First-principles data

Compound & Symmetry & Case & Functional & Remark & Result \\
\hline
Ca2TiO4 & Pnma & - & r2SCAN & - & rms vibrational amplitude of Ca in the a direction at 298 K 0.089 Å; rms displacement u$_{rms}$ of Ca along [010] at T = 298 K 0.083 Å; square root of the c-axis mean-square displacement (MSD) of Ca at 298 K 0.080 Å; rms vibrational amplitude of Ti in the a direction at 298 K 0.077 Å; rms displacement u$_{rms}$ of Ti along [010] at T = 298 K 0.076 Å; square root of the c-axis mean-square displacement (MSD) of Ti at 298 K 0.061 Å \\
Sc2GeS & R-3m & (0001) surface, ending in half a plane of S over Sc & r2SCAN & - & specific surface energy 1.33 J/m^2 \\
TaV$_{2}$Sn & P4/mmm, tetragonal & - & r2SCAN & - & bulk modulus 127 GPa \\
LuIrO$_{4}$ & Cmmm, orthorhombic & - & r2SCAN & - & net magnetic moment μ 0.00 μB/atom \\
Cr3Si on AlGaAs2(110) & - & - & r²SCAN with HSE06 band edges & this method failed a lab check: a barrier's change between two contacts on one III–V crystal; this method failed a lab check: a barrier's change between two nitrides or other such compounds on Si or Ge & electron injection barrier 0.615 eV; hole injection barrier 1.12 eV \\
La$_{5}$YIn$_{6}$ & Immm, orthorhombic & - & r2SCAN & - & C11 94.1 GPa; C12 46.1 GPa; C13 15.6 GPa; C22 68.0 GPa; C23 45.4 GPa; C33 97.9 GPa \\
LiCu2TaSe4 & P-42m & - & ensemble Monte Carlo (on r²SCAN's valleys corrected by HSE06) & - & drop in electron drift velocity from its peak to its value at twice the peak field 17 %; maximum electron drift velocity 0.58 10⁷ cm/s; field required for 90% of maximum electron velocity 110 kV/cm; MC-simulated electron mobility μ$_{n}$ along the applied field 87 cm²/(V s); average energy per electron in an electric field of 100 kV/cm 0.075 eV; electron ⟨v⟩ over the first 50 nm travelled at F = 100 kV/cm 0.497 10⁷ cm/s \\
Cu$_{2}$HgO$_{4}$(105) slab & I4$_{1}$/amd, tetragonal & O-terminated, with HgO (out of HgO$_{3}$), 2 Cu (out of 3 Cu) and HgO$_{3}$ beneath and, on the other side, terminated by Cu (out of 3 Cu), with 2 O (out of HgO$_{3}$) and Cu beneath & r2SCAN & - & avg. surface energy γ$_{s}$ 0.72 J/m^2; mean direction-averaged surface stress (tensile positive) -0.2 N/m \\
AgAuAl2O4 & P-6m2 & electrons & HSE06 + SOC & - & Seebeck coefficient S at T = 600 K and doping concentration 1e+18 cm⁻³ -548 μV/K; Seebeck coefficient S at T = 600 K and doping concentration 1e+19 cm⁻³ -351 μV/K; Seebeck coefficient S at T = 600 K and doping concentration 1e+20 cm⁻³ -168 μV/K \\
Se2S & P21 & - & r²SCAN and r²SCAN+rVV10 & signs depend on the cell's orientation & Pockels coefficient r$_{22}$ 7.11 pm/V; Pockels coefficient r$_{63}$ 4.41 pm/V; Pockels coefficient r$_{41}$ 1.98 pm/V; Pockels coefficient r$_{52}$ 1.63 pm/V; Pockels coefficient r$_{43}$ 0.92 pm/V; Pockels coefficient r$_{61}$ 0.78 pm/V \\
Na$_{2}$Cu(CO$_{3}$)(PO$_{4}$) & P2$_{1}$/m, monoclinic & - & r2SCAN & - & net magnetic moment μ 0.00 μB/atom \\
cubic zinc hexafluorozirconate & - & - & HSE06 & - & calculated band-gap energy 8.69 eV \\
YLu$_{3}$Zn$_{2}$In$_{2}$ & I4mm, tetragonal & - & rev-vdW-DF2 & doubtful: it includes the strain energy of another functional's geometry & excess enthalpy over a mechanical mixture of P4/mmm Y$_{2}$ZnIn and P4/mmm Lu$_{2}$ZnIn -1.366 meV per atom \\
CrAu$_{5}$ & Cmmm, orthorhombic & -0.75% isotropic strain within the (001) plane & r²SCAN-L & - & near-Fermi-level density of states (DOS, window half-width ≈ 0.4 eV) 0.349 states/eV per atom; maximum site-projected spin moment 3.805 μ_B \\
ScIn$_{2}$Te$_{4}$ & R-3m, rhombohedral & - & rev-vdW-DF2 & - & near-Fermi-level density of states (DOS, window half-width ≈ 0.2 eV) 0.460 states/eV per atom \\
InAl3P3Sb & P3m1 & - & LDA & - & lowest optical phonon frequency at Γ (imaginary shown as negative) 44.17 cm^-1 \\
a-In–Ga–Zn–O (14.3 at.% In, 14.3 at.% Ga, 14.3 at.% Zn and 57.1 at.% O) & - & As$_\text{Ga}$, averaged over sites & HSE06 & this method failed its lab check; a learned potential made the glass & effective Hubbard correlation energy U of the defect in the +1 charge state -1.42 eV \\
ZnBiI & Cmcm, orthorhombic & - & r²SCAN+D3(BJ) & - & lowest optical phonon frequency at Γ (imaginary shown as negative) 12.89 cm^-1 \\
TiSn$_{4}$O$_{10}$ & P-1, triclinic & - & r²SCAN shifted to the HSE06 gap & - & optical absorption edge at 1 μm⁻¹ (direct transitions only) 4.41 eV; calculated absorption threshold measured from the band-gap energy 0.70 eV; optical absorption edge at 10 μm⁻¹ (direct transitions only) 4.79 eV; direct absorption coefficient at 589 nm 0.00 per μm; ideal solar cell efficiency η (thickness L = 0.5 μm, direct absorption) 0.0 % \\
Rh$_{3}$Te$_{4}$ & Fd-3m, cubic & - & r2SCAN & - & shear modulus of elasticity 18.3 GPa; modulus of elasticity in tension 51.9 GPa; Poisson's ratio 0.42; ρ$_{calc}$ 8.22 g cm⁻³; B 103 GPa; universal anisotropy index (5G_V/G$_{R}$ + K$_{V}$/K$_{R}$ − 6) 1.1 \\
lillianite (Pb$_{3}$Bi$_{2}$S$_{6}$) & - & - & r²SCANh & it relaxed far from the starting structure & formation energy from the elements -0.54 eV per atom \\
bismuth disulfide (BiS$_{2}$) & P2$_{1}$, monoclinic & free carriers (electrons) & r²SCAN + SOC & The undoped crystal's own electrons and holes change the coefficient by 10 μV/K or more up to 10¹⁹ per cm³ at 900 K, and the second set's often at heavier doping and lower temperature too. Those values hang on the gap, and on giving electrons and holes the same relaxation time. r2SCAN usually makes a gap too narrow. HSE06 gives these bands a gap of 0.96 eV & largest ratio of power factor to scattering time at 600 K with a thermopower of at least 100 μV/K in magnitude 19 ×10¹⁰ W/(m K² s) \\
Ba3PdCu & P21/m & - & r2SCAN & - & main component V$_{zz}$ of the EFG tensor at Pd -4.75 ×10²¹ V/m²; EFG asymmetry (Pd) 0.61; magnitude of the Pd quadrupole coupling constant 75.8 MHz; frequency of the uppermost Pd NQR line 21.4 MHz; main component V$_{zz}$ of the EFG tensor at Cu 4.37 ×10²¹ V/m²; EFG asymmetry (Cu) 0.86 \\
CsAg(NO$_{3}$)$_{2}$ & C2/m, monoclinic & - & r2SCAN & - & m*$_{h}$,∥c 2.6 m_e; b-axis hole effective mass 22 m_e \\
Au$_{3}$GaAl & Pmmn, orthorhombic & - & r2SCAN & - & reflectance at a wavelength of 450 nm 66 %; reflectance at a wavelength of 550 nm 71 %; reflectance at a wavelength of 633 nm 71 %; reflectance at a wavelength of 650 nm 71 % \\
KYNb2O6 & I-42m & on the lattice of KLaNb2O6 & LDA & - & calculated band-gap energy 0.00 eV \\
Sr3TlBi2 & Immm & - & r²SCAN+rVV10 & - & wavelength of the reflectance dip 570 nm; reflectance at the dip 47 % \\
Ca$_{2}$CuZn$_{4}$Ga$_{3}$ & P-4m2, tetragonal & - & r2SCAN & - & average Ca Bader charge 1.40 e; average Cu Bader charge -0.35 e; average Zn Bader charge -0.27 e; average Ga Bader charge -0.46 e \\
Sr$_{3}$VO$_{4}$N & P2$_{1}$/c, monoclinic & - & HSE06 & - & calculated direct gap E$_{g}$^dir 4.24 eV \\
La2FeAlO6 & I4/m & (100) surface, 5.4 Å film & WC & not the ground state & net magnetic moment μ 0.50 μB/atom \\
InZr$_{2}$(PO$_{4}$)$_{3}$ & R-3c, rhombohedral & - & r2SCAN & - & DOS effective mass m$_{d}$* of the conduction band 11 m_e; CB effective density of states at room temperature 9.3e+20 cm⁻³; energy separation between the two lowest conduction bands 0.00 eV; hole mass 12 m_e; effective hole mass for density of states calculations 13 m_e; effective density of states in the valence band at room temperature 1.2e+21 cm⁻³ \\
Ba$_{3}$Sb(40-1) slab & C2/m, monoclinic & - & r²SCAN+rVV10 & perhaps lowered by a distortion & specific surface energy 0.46 J/m^2 \\